formula & symmetry & theory & result \\
\hline
Au1 Cu2 Pt1 & Pmmm, no. 47 & DFT (r2SCAN) & distance to the convex hull 0.0 meV per atom; cohesive energy 4.35 eV per atom; density of states at the Fermi level 0.29 per eV per atom; Sommerfeld constant without mass enhancement 2.72 mJ/(mol K²); crystallographic density Dx 15.44 g/cm3; ΔHf (incl. SOC) -0.130 eV per atom \\
Al3 Ca1 Ir2 & Cmcm, no. 63 & DFT (r2SCAN) & distance to the convex hull 50 meV per atom; cohesive energy 5.34 eV per atom; density of states at the Fermi level 0.40 per eV per atom; Sommerfeld constant without mass enhancement 5.70 mJ/(mol K²); crystallographic density Dx 7.72 g/cm3; ΔHf (incl. SOC) -0.806 eV per atom \\
Ca1 La2 Mg2 & Cmcm, no. 63 & DFT (r2SCAN) & distance to the convex hull 35 meV per atom; cohesive energy 2.74 eV per atom; density of states at the Fermi level 1.00 per eV per atom; Sommerfeld constant without mass enhancement 11.80 mJ/(mol K²); crystallographic density Dx 3.70 g/cm3 \\
AcRu2Si2 & I4/mmm & DFT (r2SCAN) & distance to the convex hull 0.0 meV per atom; cohesive energy 5.98 eV per atom; density of states at the Fermi level 0.31 per eV per atom; Sommerfeld constant without mass enhancement 3.65 mJ/(mol K²); crystallographic density Dx 8.48 g/cm3; ΔHf (incl. SOC) -0.896 eV per atom \\
Ag2 Ca2 La1 Sn2 & R-3m, no. 166 & DFT (r2SCAN) & distance to the convex hull 82 meV per atom; cohesive energy 3.48 eV per atom; density of states at the Fermi level 0.37 per eV per atom; Sommerfeld constant without mass enhancement 6.09 mJ/(mol K²); crystallographic density Dx 5.81 g/cm3; ΔHf (incl. SOC) -0.570 eV per atom \\
Au2 Ba1 La1 Sn2 & P-3m1, no. 164 & DFT (r2SCAN) & distance to the convex hull 15 meV per atom; cohesive energy 4.09 eV per atom; density of states at the Fermi level 0.44 per eV per atom; Sommerfeld constant without mass enhancement 6.24 mJ/(mol K²); crystallographic density Dx 8.64 g/cm3; ΔHf (incl. SOC) -0.877 eV per atom \\
Y2VRu3 & P63/mmc & DFT (r2SCAN) & distance to the convex hull 0.0 meV per atom; cohesive energy 5.65 eV per atom; density of states at the Fermi level 0.64 per eV per atom; Sommerfeld constant without mass enhancement 9.06 mJ/(mol K²); crystallographic density Dx 8.39 g/cm3 \\
Ca2YMgS4 & P2/m & DFT (r2SCAN) & distance to the convex hull 56 meV per atom; cohesive energy 4.89 eV per atom; density of states at the Fermi level 0.23 per eV per atom; Sommerfeld constant without mass enhancement 4.32 mJ/(mol K²); crystallographic density Dx 3.16 g/cm3 \\
Sc6BiSb5 & C2/m & r²SCAN+rVV10 & distance to the convex hull 2 meV per atom; cohesive energy 4.57 eV per atom; density of states at the Fermi level 0.15 per eV per atom; Sommerfeld constant without mass enhancement 4.2 mJ/(mol K²); crystallographic density Dx 5.92 g/cm3; ΔHf (incl. SOC) -1.083 eV per atom \\
Ga2 Mg1 Pt1 Sr1 & Imm2, no. 44 & DFT (r2SCAN) & distance to the convex hull 53 meV per atom; cohesive energy 3.66 eV per atom; density of states at the Fermi level 0.54 per eV per atom; Sommerfeld constant without mass enhancement 6.40 mJ/(mol K²); crystallographic density Dx 6.94 g/cm3; ΔHf (incl. SOC) -0.676 eV per atom \\
Al4 La1 Y1 & F-43m, no. 216 & DFT (r2SCAN) & distance to the convex hull 28 meV per atom; cohesive energy 4.27 eV per atom; density of states at the Fermi level 0.81 per eV per atom; Sommerfeld constant without mass enhancement 11.52 mJ/(mol K²); crystallographic density Dx 4.35 g/cm3 \\
Au1 Ge3 Y2 & Fmmm, no. 69 & DFT (r2SCAN) & distance to the convex hull 67 meV per atom; cohesive energy 4.62 eV per atom; density of states at the Fermi level 0.30 per eV per atom; Sommerfeld constant without mass enhancement 4.32 mJ/(mol K²); crystallographic density Dx 7.77 g/cm3; ΔHf (incl. SOC) -0.750 eV per atom \\
Al1 Pd4 Sc3 & I4/mmm, no. 139 & DFT (r2SCAN) & distance to the convex hull 26 meV per atom; cohesive energy 4.92 eV per atom; density of states at the Fermi level 0.53 per eV per atom; Sommerfeld constant without mass enhancement 10.00 mJ/(mol K²); crystallographic density Dx 7.20 g/cm3 \\
Ba1 Pd1 Zn3 & Cmcm, no. 63 & DFT (r2SCAN) & distance to the convex hull 82 meV per atom; cohesive energy 2.45 eV per atom; density of states at the Fermi level 0.35 per eV per atom; Sommerfeld constant without mass enhancement 4.20 mJ/(mol K²); crystallographic density Dx 6.94 g/cm3 \\
Cr1 Fe1 V6 & Cmmm, no. 65 & DFT (r2SCAN) & distance to the convex hull 20 meV per atom; cohesive energy 4.55 eV per atom; density of states at the Fermi level 0.76 per eV per atom; Sommerfeld constant without mass enhancement 14.40 mJ/(mol K²); crystallographic density Dx 6.76 g/cm3 \\
Cu3 Mo1 Pt12 & P4/mmm, no. 123 & DFT (r2SCAN) & distance to the convex hull 22 meV per atom; cohesive energy 5.52 eV per atom; density of states at the Fermi level 0.83 per eV per atom; Sommerfeld constant without mass enhancement 31.2 mJ/(mol K²); crystallographic density Dx 18.65 g/cm3; ΔHf (incl. SOC) -0.167 eV per atom \\